r2SCAN gives CuHg<sub>2</sub>BS<sub>4</sub> (space group I-4) a cell volume (16 atoms) of 307.2 Å³ and a volume per atom of 19.20 Å³.

r2SCAN gives Zr2AuAg (space group P4/mmm) a cell volume (Z = 1) of 78.61 Å³.

PBE predicts that Pb2SSe (space group R-3m) has a cell volume (hexagonal axes, 12 atoms) of 344.1 Å³.

r2SCAN gives Ca6Y2O9 (space group P-31m) a cell volume (17 atoms) of 246.8 Å³.

LDA gives NbTaRuCo<sub>5</sub> (space group Pmm2) a cell volume of 93.92 Å³ and a number of atoms in the cell of 8.

HSE06 gives InGa<sub>3</sub>P<sub>4</sub> (space group Pmm2) a cell volume of 172.5 Å³ and a number of formula units Z of 1.

rev-vdW-DF2 predicts that NbSnSSe<sub>3</sub> (space group P3m1) has a cell volume (Z = 1) of 135.9 Å³ and a volume per atom of 22.64 Å³.

HSE06 gives Au2HgSnTe4 (space group I-42m) a cell volume (16 atoms) of 531.4 Å³.

HSE06 gives NiW<sub>3</sub>B<sub>4</sub> (space group Cm) a cell volume (Z = 2) of 158.8 Å³.

PET-OMAD-S (machine-learned potential) gives Ge<sub>13</sub>C (space group I-4m2) a cell volume of 586.4 Å³ and a number of atoms in the cell of 28.

GAM gives LaIrGa<sub>5</sub> (space group P4/mmm) a cell volume (Z = 1) of 138.9 Å³.

PBEsol predicts that Se (space group Pmma) has a cell volume of 87.30 Å³ and a number of atoms in the cell of 4.

PET-OMat-S (machine-learned potential) gives Li3La (space group P4/mmm) a cell volume of 108.1 Å³ and a number of formula units Z of 1.

SevenNet-0 (machine-learned potential) gives CoNiCu (space group I4mm) a cell volume (6 atoms) of 68.06 Å³.

r2SCAN predicts that HgGa<sub>4</sub>P<sub>4</sub>Te (space group R3m) has a cell volume (hexagonal axes) of 678.5 Å³ and a number of atoms in the cell of 30.

r2SCAN+rVV10 gives RbLuO<sub>2</sub> (space group R-3m) a cell volume (hexagonal axes, 12 atoms) of 192.1 Å³ and a volume per atom of 16.01 Å³.

PBEsol gives MgRuO<sub>4</sub> (space group P2/c) a cell volume (Z = 2) of 127.6 Å³.

r2SCAN gives Zr3Cu2Zn4 (space group Cccm) a cell volume of 593.3 Å³, a number of formula units Z of 4 and a volume per atom of 16.48 Å³.

r2SCAN+U predicts that Ba<sub>3</sub>CoO<sub>5</sub> (space group I4/mcm) has a cell volume (Z = 4) of 618.1 Å³.

r2SCAN predicts that RuCu<sub>2</sub>Al<sub>3</sub> (space group Fmm2) has a cell volume of 326.5 Å³ and a number of formula units Z of 4.

rev-vdW-DF2 gives IrPt<sub>2</sub>S<sub>6</sub> (space group C2/m) a cell volume (Z = 2) of 346.9 Å³ and a volume per atom of 19.27 Å³.

r2SCAN+D3(BJ)-ATM gives BiIn3SeTe5 (space group Cm) a cell volume of 617.7 Å³ and a number of formula units Z of 2.

r2SCAN+rVV10 predicts that CsCuAm2S4 (space group Cmcm) has a cell volume (32 atoms) of 794.6 Å³.

r2SCAN gives Ir<sub>3</sub>Cd<sub>7</sub> (space group Im-3m) a cell volume of 841.5 Å³ and a number of atoms in the cell of 40.